{"compound": "Sc4Se3S", "space_group": "Pm-3m", "method": "DFT-PBEsol", "softest optical mode frequency at q = 0 (negative if unstable) [cm⁻¹]": 55.44}
{"compound": "ZrTe2", "space_group": "P63mc", "method": "HSE06+D3(BJ)", "softest optical mode frequency at q = 0 (negative if unstable) [cm⁻¹]": 26.50}